Computed values

Task: estimate the r2SCAN meta-GGA result for Ba₂O₆SnZr (Fm3̄m, #225).
Answer: conventional cell volume (Z = 4) 579.5 Å³ and volume per atom 14.49 Å³

Q: What does DFT-LDA give for α-tin?
A: The conventional cell volume (8 atoms) is 271.3 Å³ and the volume per atom is 33.91 Å³.

Q: What does SevenNet-l3i5 (machine-learned potential) give for AuCu₄Mg₃Zn (Fmm2, #42)?
A: The volume of the conventional unit cell (36 atoms) is 542.0 Å³.

Q: What does r²SCAN+U+rVV10 give for Br₆MnTi₂ (P3̄1m, #162)?
A: The unit cell volume is 244.2 Å³ and the number of atoms in the cell is 9.

Q: What does r2SCAN meta-GGA give for Cu₂GaSr (R3̄m, #166)?
A: The volume of the unit cell (hexagonal axes) is 248.8 Å³, the number of atoms in the cell is 12 and the volume per atom is 20.73 Å³.

Task: estimate the r2SCAN meta-GGA result for BaHgO2 (R-3m).
Answer: unit cell volume (hexagonal axes, Z = 3) 286.1 Å³ and volume per atom 23.84 Å³

Task: estimate the r2SCAN meta-GGA result for HfSiO4 (F-43m).
Answer: unit-cell volume (Z = 4) 550.8 Å³

Task: estimate the DFT (PBE) result for rhombohedral double perovskite Ba₂BiO₆Ta.
Answer: volume of the unit cell (hexagonal axes) 487.6 Å³ and number of formula units Z 3

Task: estimate the PET-MAD-S 1.6 (machine-learned potential) result for trirutile-type magnesium tantalate.
Answer: unit cell volume (18 atoms) 204.6 Å³

Task: estimate the PET-MAD-S 1.6 (machine-learned potential) result for tungsten diarsenide (WAs₂) (C2/m, #12).
Answer: unit cell volume 205.8 Å³, number of atoms in the cell 12 and volume per atom 17.15 Å³

Task: estimate the r2SCAN meta-GGA result for cesium peroxide (Cs₂O₂) (Cmce, #64).
Answer: conventional cell volume (16 atoms) 420.0 Å³

Q: What does r²SCAN+rVV10 give for F₆Na₃Zn (P2₁/c, #14)?
A: The cell volume V is 239.6 Å³, the number of formula units Z is 2 and the volume per atom is 11.98 Å³.

Q: What does r²SCAN+U give for BaNiO₄Ti (P1, #1)?
A: The cell volume V (70 atoms) is 844.9 Å³ and the volume per atom is 12.07 Å³.

Task: estimate the DFT (PBEsol) result for NiZr₂ (I4/mcm, #140).
Answer: conventional cell volume 212.3 Å³ and number of atoms in the cell 12

Q: What does r2SCAN meta-GGA give for Fe3PbSi2 (P-6m2)?
A: The cell volume (6 atoms) is 95.23 Å³.

Task: estimate the r2SCAN meta-GGA result for B₆Be₃Ni₂₀ (Fm3̄m, #225).
Answer: unit cell volume (Z = 4) 1076 Å³

Q: What does HSE06 hybrid DFT give for rock-salt hafnium mononitride?
A: The unit cell volume (8 atoms) is 91.76 Å³.

Q: What does PET-MAD-S 1.6 (machine-learned potential) give for Al₃Cu₂Ti (Pm, #6)?
A: The volume of the unit cell is 85.36 Å³ and the number of atoms in the cell is 6.

Task: estimate the EAM (force field) result for AgAl₃ (R3̄m, #166).
Answer: unit-cell volume (hexagonal axes, Z = 3) 199.6 Å³ and volume per atom 16.64 Å³

Q: What does r2SCAN meta-GGA give for GdTaC2 (R-3m)?
A: The unit cell volume (hexagonal axes, 12 atoms) is 160.6 Å³.

Q: What does rVV10 give for stannous oxide (SnO) (Pnma, #62)?
A: The unit cell volume is 158.4 Å³, the number of atoms in the cell is 8 and the volume per atom is 19.80 Å³.

Task: estimate the r²SCAN+rVV10 result for Cu₂Hg₂Se₅Si (P2₁, #4).
Answer: conventional cell volume 467.8 Å³ and number of atoms in the cell 20

Task: estimate the r2SCAN meta-GGA result for Ba10CuB5N12 (P4/mmm).
Answer: cell volume (28 atoms) 558.6 Å³

Q: What does DFT (PBE) give for ScAlO3 (R-3)?
A: The volume of the conventional unit cell (hexagonal axes) is 309.3 Å³ and the number of atoms in the cell is 30.